Calculated properties

1. HfGeO4 (No. 141): G0W0 with spin-orbit coupling computed band gap 6.95 eV
2. ScB4N5 (No. 119): LAK (remark: doubtful: the gap is so narrow that the bands may be crossed or inverted) computed band gap 0.14 eV